DFT results

r2SCAN+rVV10 gives monoclinic BaBiO3(001) on 4H SiC(0001)B, lattice match 2 a work of separation per unit area of 3.10 J/m², a minimum distance across the interface d_min of 1.62 angstrom and an interfacial dipole energy of -1.77 eV.
r2SCAN and r2SCAN+rVV10 predicts that Ba2YAlS5 (Cmc2_1) has a frequency of the highest polar LO mode of 507 cm⁻¹.
DFT (PBEsol) predicts that MoCo2B2 (I4/mmm) has an elastic modulus C33 of 559.4 GPa, an elastic modulus C44 of 186.8 GPa, a direction-averaged Drude plasma frequency of 5.190 eV, a ħω_p,ab of 4.297 eV, a Drude plasma energy ħω_p along the c axis of 6.624 eV and a direction-averaged ρλ of 7.323 10⁻¹⁶ Ω m².
r2SCAN+rVV10 gives Cs3Y2ThS6 (C2/m) an ε_2^inter(0.5 eV) of 0.31, an ε_2^inter(0.75 eV) of 0.26, an ε_2^inter(1 eV) of 0.63, an ε_2^inter(1.25 eV) of 0.91, an ε_2^inter(1.5 eV) of 1.2 and an ε_2^inter(2 eV) of 0.41.
r2SCAN+U predicts that HgFeHF6 (P1) (remark: Some of its fitted couplings may be false, so none of these values can be relied on) has a T_MF of 14 K, a Weiss temperature θ_W of -18 K, a total magnon bandwidth W_mag of 1.9 meV, a speed of the fastest magnons of 1.1 km s⁻¹ and a magnon velocity (minimum) of 0.14 km s⁻¹.
DFT (r2SCAN) predicts that Co3Ir (P2/m) has a magnetic moment per atom of 1.50 μB per atom.
r2SCAN+rVV10 and r2SCAN gives BaCu2GeSe4 (P3_121) (remark: signs depend on the cell's orientation) a piezoelectric coefficient d11 of 0.7 pC/N and a piezoelectric coefficient d14 of -0.9 pC/N.
DFT (r2SCAN) gives ZrCuGe2 (P4/nmm) a shear modulus of 78.5 GPa, a modulus of elasticity of 195 GPa, a Poisson's ratio of 0.24, a mass per unit volume of 7.55 g/cm3, a bulk modulus (K) of 126 GPa and an A_U of 0.29.
Measurements on MoN (phase not stated) find a formation enthalpy of -17 kcal/mol. DFT (r2SCAN) predicts that MoN (molybdenum mononitride) (P6_3/mmc) has an E_form of -0.51 eV/atom.
DFT (r2SCAN) predicts that Sc3HfRh4 (R-3m) has a plasma frequency of 5.05 eV, a root-mean-square Fermi velocity of 5.06 ×10⁵ m/s, a ρ·λ of 10.8 ×10⁻¹⁶ Ω m², a minimum plasma frequency of 4.98 eV, a maximum Drude plasma frequency of 5.08 eV and an electrical resistivity times electron mean free path (ρ·λ) for transport along the best axis of 10.6 ×10⁻¹⁶ Ω m².
PET-OMat-S (machine-learned potential) gives ZnNiP (I4/mmm) a Hill shear modulus of 52.89 GPa, an E_Hill of 139.0 GPa, an elastic modulus C11 of 188.5 GPa, an elastic modulus C12 of 79.66 GPa, an elastic modulus C13 of 84.89 GPa and an elastic modulus C33 of 256.2 GPa.
r2SCAN+rVV10 and r2SCAN gives CdAs2 (cadmium diarsenide) (I4_122) an effective LO phonon energy ħω_LO of 14 meV.